compound  symmetry  theory  root-mean-square Fermi velocity [10⁵ m/s]  plasma frequency along a [eV]  plasma frequency along b [eV]  plasma frequency along c [eV]
B2 ScCu  -  r2SCAN meta-GGA  5.73  5.60  5.60  5.60
MnRh₅Zn₆  Immm  r2SCAN meta-GGA  5.57  4.45  3.93  4.15
AgHg₃  P6̄m2  r2SCAN meta-GGA  11.70  6.13  6.13  7.06
SrIrGa4  Pmma  r2SCAN meta-GGA  6.22  3.67  4.50  3.09
PdGe  Cmcm  r2SCAN meta-GGA  7.90  5.88  4.79  6.69
Pt₃Si₂  Cmcm  r2SCAN meta-GGA  7.83  7.19  4.77  4.34